DFT results

compound & symmetry & method & rms displacement u_rms of Cd along [100] at T = 298 K [Å] & r.m.s. amplitude of vibration of cadmium parallel to the b axis at 298 K [Å] & square root of the c-axis mean-square displacement (MSD) of Cd at 298 K [Å] & rms displacement u_rms of Be along [100] at T = 298 K [Å] & r.m.s. amplitude of vibration of beryllium parallel to the b axis at 298 K [Å] & square root of the c-axis mean-square displacement (MSD) of Be at 298 K [Å] \\
\hline
CdBeS2 & Pna21 & r2SCAN & 0.111 & 0.106 & 0.108 & 0.098 & 0.097 & 0.097 \\